{"formula": "SrSnP", "sg": "P4/nmm", "xc": "r²SCAN+rVV10", "plasma frequency [eV]": 4.15, "root mean square (RMS) electron velocity on the Fermi surface [×10⁵ m/s]": 8.17, "ρ·λ [×10⁻¹⁶ Ω m²]": 26.4, "lowest Drude plasma frequency [eV]": 1.85, "maximum Drude plasma frequency [eV]": 4.91, "resistivity scaling figure of merit ρλ for the best axis [×10⁻¹⁶ Ω m²]": 19.8}
{"formula": "C18H20N2", "sg": "P21/c", "xc": "r²SCAN+rVV10 shifted to the HSE06 gap", "refractive index (589 nm, 34° from c)": 1.67, "index of refraction along b at a wavelength of 589 nm": 1.81, "n(589 nm) at 50° from the a axis": 2.02}
{"formula": "Pb5SSe2Te2", "sg": "R-3m", "case": "R-3m order with 14% unlike pairs", "xc": "HSE06", "calculated VBM–CBM gap [eV]": 0.78}
{"formula": "Ba2ZnF6", "sg": "I4/mmm", "xc": "r²SCAN", "E_hull [meV/atom]": 4, "cohesion energy [eV atom⁻¹]": 4.87, "mass per unit volume [g/cm3]": 5.56}
{"formula": "CsKNaSb", "sg": "P-3m1", "xc": "PBEsol", "E_form [eV atom⁻¹]": -0.44}
{"formula": "zinc-blende ZnSe", "sg": "F-43m", "case": "vacancy of Se next to interstitial H", "xc": "r²SCAN", "remark": "at or just beyond a band edge in HSE06", "(+3/+1) level relative to the valence band maximum [eV]": -0.38}
{"formula": "CoPtSe4", "case": "point defect Al_Co in a sheet, 1 in 6", "xc": "BLYP", "remark": "doubtful", "vacuum work function [eV]": 5.39}
{"formula": "ZnAlSbTe", "sg": "R3m", "case": "point defect C_Sb", "xc": "r²SCAN+rVV10 with HSE06 band edges", "(0/-1) level relative to the valence band maximum [eV]": 0.05, "(0/-1) level's depth below the conduction band minimum [eV]": 2.00}
{"formula": "Ni2Se3S", "sg": "C2/m", "case": "nanosheet, 1 layer", "xc": "rVV10", "cleavage energy [J/m²]": 0.62}
{"formula": "Ba2SrNbO6", "sg": "P21/c", "xc": "r²SCAN", "C11 [GPa]": 161, "C12 [GPa]": 94.9, "C13 [GPa]": 71.9, "C22 [GPa]": 141, "C23 [GPa]": 55.3, "C33 [GPa]": 177}
{"formula": "HfS2", "sg": "R-3m", "xc": "r²SCAN+D3(BJ)", "softest optical mode frequency at q = 0 (negative if unstable) [cm⁻¹]": 156.5, "lattice thermal conductivity at 300 K, averaged over x, y and z [W/m-K]": 13.11, "κL (⊥ c, 300 K) [W/m-K]": 18.34, "average κL at 300 K (isotopically pure) [W/m-K]": 13.19}
{"formula": "CaHfS3", "sg": "Pnma", "case": "Hf on Ca's site", "xc": "DD-RSH-CAM", "(+2/+1) level relative to the valence band maximum [eV]": 2.36, "(+2/+1) level's depth below the conduction band minimum [eV]": 0.21, "(+1/0) level relative to the valence band maximum [eV]": 2.37, "(+1/0) level's depth below the conduction band minimum [eV]": 0.21}